First-principles data

Within r2SCAN+rVV10, GdErO2Br2 (space group P4mm) is found to have a cell volume V of 120.1 Å³ and a number of atoms in the cell of 6.